tetragonal Zr2NbCu (P4/mmm)
functional: r²SCAN
magnitude of the Nb quadrupole coupling constant: 57.5 MHz
Nb NQR frequency ν_NQR (highest line): 9.59 MHz
Cu-site Vzz: -2.33 ×10²¹ V/m²
ηQ(Cu): 0.00
magnitude of the Cu quadrupole coupling constant: 12.4 MHz
Cu NQR frequency ν_NQR (highest line): 6.20 MHz

Sc3RuGa3Si2 (P-62m)
functional: r²SCAN
magnitude of the Ru quadrupole coupling constant: 36.4 MHz
Ru NQR frequency ν_NQR (highest line): 10.9 MHz
Ga-site Vzz: -9.70 ×10²¹ V/m²
ηQ(Ga): 0.39
magnitude of the Ga quadrupole coupling constant: 40.1 MHz
Ga NQR frequency ν_NQR (highest line): 20.6 MHz

Sr3Mn2VO9 (P2/c)
functional: r2SCAN+U
magnitude of the V quadrupole coupling constant: 1.29 MHz
V NQR frequency ν_NQR (highest line): 0.264 MHz

Mg2CoIn (Cmcm)
functional: r²SCAN
magnitude of the Co quadrupole coupling constant: 28.6 MHz
Co NQR frequency ν_NQR (highest line): 5.98 MHz
In-site Vzz: 20.3 ×10²¹ V/m²
ηQ(In): 0.36
magnitude of the In quadrupole coupling constant: 379 MHz
In NQR frequency ν_NQR (highest line): 62.5 MHz

orthorhombic LiTl2GeCl5 (Cmc2_1)
functional: r2SCAN+rVV10
magnitude of the Ge quadrupole coupling constant: 30.1 MHz
Ge NQR frequency ν_NQR (highest line): 4.99 MHz

tetragonal BaMg6Ga2 (P4/mmm)
functional: r²SCAN
magnitude of the Ga quadrupole coupling constant: 17.3 MHz
Ga NQR frequency ν_NQR (highest line): 8.66 MHz

hexagonal ZrTaGaC (P-6m2)
functional: r²SCAN
magnitude of the Ta quadrupole coupling constant: 287 MHz
Ta NQR frequency ν_NQR (highest line): 61.6 MHz
C-site Vzz: 0.06 ×10²¹ V/m²
ηQ(C): 0.00

orthorhombic Ca8Mg2Al (Imm2)
functional: r²SCAN
magnitude of the Al quadrupole coupling constant: 4.78 MHz
Al NQR frequency ν_NQR (highest line): 1.43 MHz

tetragonal ZrNbSi (P4/nmm)
functional: r²SCAN
magnitude of the Nb quadrupole coupling constant: 16.0 MHz
Nb NQR frequency ν_NQR (highest line): 2.67 MHz
Si-site Vzz: -1.20 ×10²¹ V/m²
ηQ(Si): 0.00

orthorhombic CuCrVS4 (Imma)
functional: r²SCAN
magnitude of the Cr quadrupole coupling constant: 3.29 MHz
Cr NQR frequency ν_NQR (highest line): 1.89 MHz
V-site Vzz: -4.01 ×10²¹ V/m²
ηQ(V): 0.44
magnitude of the V quadrupole coupling constant: 5.05 MHz
V NQR frequency ν_NQR (highest line): 1.06 MHz

monoclinic Ba2Cu2NpSe5 (C2/m)
functional: r2SCAN+rVV10
magnitude of the Cu quadrupole coupling constant: 8.88 MHz
Cu NQR frequency ν_NQR (highest line): 4.49 MHz

tetragonal TiNi14Zn (P4/mmm)
functional: r²SCAN
magnitude of the Zn quadrupole coupling constant: 0.600 MHz
Zn NQR frequency ν_NQR (highest line): 0.180 MHz